DFT results

Task: estimate the r2SCANh result for orthorhombic BeSiN2 (Pna21).
Answer: net magnetisation 0.00 μB per formula unit

Q: What does SCAN give for InCo (Pm-3m, cubic) (remark: another spin order may be lower)?
A: The net magnetisation is 0.84 μB per formula unit.

Task: estimate the r2SCAN+U result for MnIn2TeO8 (Cmmm).
Answer: net magnetisation 0.00 μB per formula unit

Task: estimate the r2SCAN0 result for Li₂BaSiS₄ (I-42m, tetragonal).
Answer: net magnetisation 0.00 μB per formula unit

Task: estimate the WC result for Mn2FePdNi2 (P3m1) (remark: another spin order may be lower).
Answer: net magnetisation 11.46 μB per formula unit

Task: estimate the r2SCAN+D4 result for C3O3N3Cl3 (Cmcm).
Answer: net magnetisation 0.00 μB per formula unit

Q: What does GGA-PBEsol give for phenacite (Be₂SiO₄)?
A: The net magnetisation is 0.00 μB per formula unit.

Task: estimate the r²SCAN result for Dy₂CoTcO₆ (P2₁/m, monoclinic) (remark: 4f moments left out).
Answer: net magnetisation 0.00 μB per formula unit

Q: What does PBEsol+SOC give for Sr₂FeO₂Cl₂ (I4/mmm, tetragonal) (remark: another spin order may be lower)?
A: The net magnetisation is 3.54 μB per formula unit.

Q: What does r²SCAN give for Ca₂ZnSi₂O₇ (P-42₁m, tetragonal)?
A: The net magnetisation is 0.00 μB per formula unit.

Task: estimate the LDA result for TaNbMo3Mn (R3m) (remark: another spin order may be lower).
Answer: net magnetisation 0.90 μB per formula unit

Q: What does r²SCAN give for Li4TiO4 (Fmm2)?
A: The net magnetisation is 0.00 μB per formula unit.

Q: What does LDA give for AuGa (Pnma, orthorhombic)?
A: The net magnetisation is 0.00 μB per formula unit.

Q: What does r²SCAN give for Na₂MnTiS₄ (P2/m, monoclinic)?
A: The net magnetisation is 5.00 μB per formula unit.

Task: estimate the r²SCAN result for AuInHfF₆ (P-42m, tetragonal).
Answer: net magnetisation 0.00 μB per formula unit

Task: estimate the r²SCAN result for La₂CuMnO₆ (I4/m, tetragonal).
Answer: net magnetisation 0.00 μB per formula unit

Task: estimate the GGA-PBE result for NbO (P-62m, hexagonal).
Answer: net magnetisation 0.00 μB per formula unit

Q: What does SCAN+rVV10 give for TiNb₃CrN₅ (Imm2, orthorhombic) (remark: another spin order may be lower)?
A: The net magnetisation is 2.21 μB per formula unit.

Task: estimate the r²SCAN result for BaPd₂GeAs (I4mm, tetragonal).
Answer: net magnetisation 0.00 μB per formula unit

Q: What does r2SCAN+U give for KU₂O₆ (F-43m, cubic)?
A: The net magnetisation is 1.00 μB per formula unit.

Task: estimate the r2SCAN+rVV10 result for BaGe₇P₁₂ (R-3, rhombohedral).
Answer: net magnetisation 0.00 μB per formula unit

Task: estimate the r2SCAN+U result for Pb₂Fe₃O₆Br (P-1, triclinic).
Answer: net magnetisation 0.00 μB per formula unit

Q: What does r2SCAN+U give for Ra₂FeTaO₆ (Fm-3m, cubic)?
A: The net magnetisation is 0.00 μB per formula unit.

Task: estimate the PBE+U result for EuRhGa (Pnma, orthorhombic) (remark: another spin order may be lower).
Answer: net magnetisation 7.10 μB per formula unit